Crystal; Symmetry; Case; Theory; Remark; Result
BaLa2Cr2TiO9(110) surface; Cmmm, orthorhombic; terminated by half a layer of BaO, with CrO2 beneath, from the bulk band edges; r2SCAN+U; -; surface ionization energy 3.47 eV
GdY15O24; C2, monoclinic; temperature: 300 K; DFT-r2SCAN; -; "lattice thermal conductivity 11 W/(m K); isotopically pure lattice thermal conductivity 11 W/(m K); lattice thermal conductivity in 100 nm grains 5.4 W/(m K); lattice thermal diffusivity 5.0 mm²/s; isochoric heat capacity 2.24 MJ/(m³ K); heat capacity weighted anharmonic linewidth percent of frequency 1.3"
Ta4Rh; I4/m, tetragonal; -; DFT-r2SCAN; -; nearest neighbours (Ta–Rh) 2.80 Å
EuFeTeO6; P-31c, trigonal; temperature: 300 K; r2SCAN+U; -; "lattice thermal conductivity within one 100 nm grain (a) 4.4 W/(m K); lattice thermal conductivity within one 100 nm grain (b) 4.4 W/(m K); lattice thermal conductivity within one 100 nm grain (c) 4.1 W/(m K)"
K4Cr3Cl10; I4/mmm, tetragonal; -; r2SCAN+U+rVV10; -; "magnetisation 0.33 T; spin polarisation at Fermi level 100 %"
LiTiO2; Fddd, orthorhombic; -; r2SCAN+U; -; "mean Bader charge (Li) 0.89 e; mean Bader charge (Ti) 2.02 e; mean Bader charge (O) -1.46 e"
barium hydride; Pnma, orthorhombic; -; DFT-r2SCAN; -; nearest neighbours (Ba–H) 2.60 Å
SrLaSn6; R-3m, rhombohedral; -; DFT-r2SCAN; -; volume 28.5 Å³ per atom
KLaMgBr6; P-31c, trigonal; -; r2SCAN+rVV10; -; volume 34.8 Å³ per atom
SrLaSbTe; R3m, rhombohedral; H_i, growth conditions most conducive to defect formation; r2SCAN+rVV10 with HSE06 band edges; further charges may be stable; "formation energy with Fermi level at valence band top (charge +1) 0.79 eV; formation energy with Fermi level at valence band top (charge -1) 2.12 eV"
Zr4MnCu; I422, tetragonal; u: 6.1, double counting: fixed, bands: r2scan, kelvin: 600; r2SCAN+DMFT at 600 K with U = 6.1 eV and a fixed double counting, paramagnetic; -; "paramagnet's gap by DMFT 0.0 eV; paramagnet's largest lasting local moment along one axis by DMFT 1.49 μB; largest instantaneous local moment along one axis by DMFT 2.44 μB"
C11H19NO; P-1, triclinic; -; r2SCAN+SOC; -; r2SCAN gap with the coupling 3.22 eV
Pb5Se4Te; R3m, rhombohedral; -; r2SCAN+SOC; -; electron effective mass 0.69 electron masses
Mg2CdSe3; Cc; Cd vacancy; r2SCAN+rVV10 with HSE06 band edges; -; "unpaired electrons (charge +2) 0.00; unpaired electrons (charge -1) 1; unpaired electrons (charge -2) 0.00"
La6FeNiIn2; I4mm, tetragonal; -; DFT-r2SCAN; -; "wavelength (dip in reflectance) 400 nm; reflectance (dip in reflectance) 43 %"
Y2Ni8P; Amm2, orthorhombic; -; DFT-r2SCAN; -; formation energy -0.51 eV per atom